{"formula": "CsNdO2", "sg": "#141", "xc": "MACE-MPA-0 (machine-learned potential)", "cell volume (16 atoms) [Å³]": 334.3}
{"formula": "HfSn2Se6", "sg": "#148", "xc": "vdW-DF-cx", "volume of the unit cell (hexagonal axes) [Å³]": 706.5, "number of formula units Z": 3}
{"formula": "Cu2MnO3", "sg": "Cm", "xc": "r2SCAN+U", "conventional cell volume [Å³]": 272.9, "number of atoms in the cell": 24}
{"formula": "3R-tantalum carbosulfide", "sg": "#166", "xc": "optB86b-vdW", "unit-cell volume (hexagonal axes, Z = 3) [Å³]": 238.7}